When Rh3Pd3Zn3In2Ga in Cmm2 is calculated with DFT-PBEsol (remark: doubtful: the cell and its end members may not have kept one structure), the mixing energy relative to RhPdZnGa and RhPdZnIn in the P4mm structure is 18.25 meV atom⁻¹.